Computed values

rhombohedral MnMgGe₂O₆ (space group R3), temperature: 300 / r2SCAN+U / four-phonon contribution to the total scattering rate of heat-carrying phonons at 300 K (BTE, r2SCAN+U): 3.9 % / MFP above which phonons contribute half of κL at 300 K from the Boltzmann transport equation with r²SCAN+U: 73.8 nm